Computed values

a learned potential, harmonic, at constant volume, on a structure that the potential relaxed and DFT didn't predicts that LaHf$_4$Zn$_8$ (space group P6/mmm, no. 191) (element: La) has a harmonic heat capacity at 298 K by a learned potential of 313 J/(mol K).

a learned potential, harmonic, at constant volume, on a structure that the potential relaxed and DFT didn't gives K$_2$BaS$_2$O$_8$ (space group R-3m, no. 166) a harmonic heat capacity at 298 K by a learned potential of 224 J/(mol K).

a learned potential, harmonic, at constant volume, on a structure that the potential relaxed and DFT didn't gives Ba$_2$Ga$_2$H$_9$F (space group R3, no. 146) a harmonic heat capacity at 298 K by a learned potential of 189 J/(mol K).

a learned potential, harmonic, at constant volume, on a structure that the potential relaxed and DFT didn't gives Li$_2$NiSi (space group F-43m, no. 216) (element: Si) a harmonic heat capacity at 298 K by a learned potential of 81.6 J/(mol K).

a learned potential, harmonic, at constant volume, on a structure that the potential relaxed and DFT didn't predicts that La2Be2TiO7 (space group P-421m) has a harmonic heat capacity at 298 K by a learned potential of 212 J/(mol K).

a learned potential, harmonic, at constant volume, on a structure that the potential relaxed and DFT didn't gives LiYPt$_2$As$_2$ (space group P6$_3$/mmc, no. 194) (at: M) a harmonic heat capacity at 298 K by a learned potential of 139.8 J/(mol K).

a learned potential, harmonic, at constant volume, on a structure that the potential relaxed and DFT didn't predicts that CsNaLi$_3$Cl$_5$ (space group Pm, no. 6) has a harmonic heat capacity at 298 K by a learned potential of 230 J/(mol K).

a learned potential, harmonic, at constant volume, on a structure that the potential relaxed and DFT didn't gives Ca$_2$SiO$_4$ (space group Pna2$_1$, no. 33) a harmonic heat capacity at 298 K by a learned potential of 124.6 J/(mol K). In experiments on Ca2SiO4 (phase not stated), the heat capacity is 30.69 cal/(mol K) (298 K).

a learned potential, harmonic, at constant volume, on a structure that the potential relaxed and DFT didn't gives Cs$_4$Sb$_2$S$_5$ (space group C2, no. 5) a harmonic heat capacity at 298 K by a learned potential of 261 J/(mol K).

a learned potential, harmonic, at constant volume, on a structure that the potential relaxed and DFT didn't gives TiGeSb (space group P4/nmm) a harmonic heat capacity at 298 K by a learned potential of 70.2 J/(mol K).

a learned potential, harmonic, at constant volume, on a structure that the potential relaxed and DFT didn't predicts that CsYZnSe$_3$ (space group Cmcm, no. 63) (element: Cs) has a harmonic heat capacity at 298 K by a learned potential of 144.0 J/(mol K).

PET-MAD, harmonic, at constant volume, on a structure that the potential relaxed and DFT didn't predicts that Rh$_3$Sn (space group Pm-3m, no. 221) has a harmonic heat capacity at 298 K by a learned potential of 95.6 J/(mol K).